First-principles data

Calculations on a R3m NiS (02-21) contact on Fm-3m BaTe (100) with r2SCAN+rVV10 with HSE06 band edges (remark: this method failed a lab check: a barrier's change between two metals on one substrate) yield an E<sub>c</sub> − E<sub>F</sub> at the interface of 1.26 eV and an E<sub>F</sub> − E<sub>v</sub> at the interface of 0.783 eV.
With r2SCAN with hybrid band edges, we obtain for Zr<sub>0.8</sub>Al<sub>0.2</sub>O<sub>1.9</sub>/GaN (remark: a learned potential made the glass; this method failed a lab check: barrier for electrons) an electron barrier height of 1.66 eV.
With r2SCAN, we obtain for Pt substituting for Ni at the NiGe(101)/Ge(111) interface (1.79×10¹⁴ cm⁻²) (remark: an idealized interface; this method failed its lab check) a Schottky barrier height for electrons of 0.22 eV and a hole Schottky barrier height of 0.14 eV.
With r2SCAN with hybrid band edges, we obtain for amorphous Si0.6Ga0.4O1.8 on Si (remark: a learned potential made the glass; this method failed its lab check) an electron barrier height of 1.903 eV and a hole barrier height of 4.294 eV.
With r2SCAN with HSE06 band edges, we obtain for HfH<sub>2</sub> on c-BN (110) (remark: this method failed its lab check) an E<sub>c</sub> − E<sub>F</sub> at the interface of 3.33 eV and an E<sub>F</sub> − E<sub>v</sub> at the interface of 2.45 eV.
With r2SCAN+rVV10 with HSE06 band edges, we obtain for a Fm-3m VN (100) contact on Pnma PbBr<sub>2</sub> (100) (remark: this method failed a lab check: a barrier's change between two metals on one substrate) an E<sub>c</sub> − E<sub>F</sub> at the interface of 0.740 eV and an E<sub>F</sub> − E<sub>v</sub> at the interface of 2.77 eV.
Calculations on a P-6m2 MoP (10-10) contact on Pmn2<sub>1</sub> Cu<sub>2</sub>ZnSiS<sub>4</sub> (110) with r2SCAN+rVV10 with HSE06 band edges (remark: this method failed a lab check: a barrier's change between two metals on one substrate) yield an E<sub>c</sub> − E<sub>F</sub> at the interface of 1.72 eV and an E<sub>F</sub> − E<sub>v</sub> at the interface of 0.979 eV.
With r2SCAN+rVV10 with HSE06 band edges, we obtain for an I4/mcm CoSn<sub>2</sub> (110) contact on Fdd2 PtF<sub>4</sub> (010) (remark: this method failed a lab check: a barrier's change between two metals on one substrate) an E<sub>c</sub> − E<sub>F</sub> at the interface of 1.76 eV and an E<sub>F</sub> − E<sub>v</sub> at the interface of 1.54 eV.